Computed values

crystal, symmetry, functional, result
CaInAl2As, P3m1, GGA-PBE, cell volume (5 atoms) 122.8 Å³
YScAg2, P4/mmm, PET-OMAD-S (machine-learned potential), unit cell volume (Z = 1) 84.74 Å³
ZrAlSe, P4/nmm, HSE, unit cell volume 117.7 Å³; number of atoms in the cell 6
Ni7Ag2, P-62m, GGA-PBEsol, unit cell volume (9 atoms) 108.3 Å³; volume per atom 12.03 Å³
Ti2ZnN MAX phase, -, r²SCAN, unit cell volume 104.2 Å³; number of formula units Z 2
RbBiS2, R3m, PET-OMat-S+D3(BJ) (machine-learned potential), unit cell volume (hexagonal axes) 339.4 Å³; number of formula units Z 3
W3Ge2Si4, C2/m, SevenNet-l3i5 (machine-learned potential), cell volume V (Z = 2) 256.2 Å³
YPd2Cu, Fmmm, r²SCAN, unit cell volume (Z = 4) 271.1 Å³